{"compound": "Ag3AuIn8", "space_group": "I4/m", "method": "PET-MAD-S 1.6 (machine-learned potential)", "unit cell volume (Z = 4) [Å³]": 1081}
{"compound": "BaSrCd2", "space_group": "R3m", "method": "r2SCAN+SOC", "cell volume (hexagonal axes) [Å³]": 510.2, "number of atoms in the cell": 12, "volume per atom [Å³]": 42.52}
{"compound": "NiPdSi2", "space_group": "Pmn21", "method": "PBE", "unit cell volume [Å³]": 109.7, "number of atoms in the cell": 8}
{"compound": "ZrSe", "space_group": "P63/mmc", "method": "HISS+SOC", "unit cell volume (4 atoms) [Å³]": 78.01}
{"compound": "As6Ga5In3P2", "space_group": "R3m", "method": "r2SCANh", "cell volume (hexagonal axes, 48 atoms) [Å³]": 1154}
{"compound": "V4GaTe8", "space_group": "F-43m", "method": "PBEsol", "volume of the unit cell [Å³]": 1266, "number of atoms in the cell": 52}
{"compound": "demicheleite-(Cl) (BiSCl)", "space_group": "Pnma", "method": "BEEF-vdW", "volume of the conventional unit cell [Å³]": 355.3, "number of atoms in the cell": 12}
{"compound": "Au2Sc", "space_group": "I4/mmm", "method": "HSEsol", "unit-cell volume (Z = 2) [Å³]": 106.6, "volume per atom [Å³]": 17.77}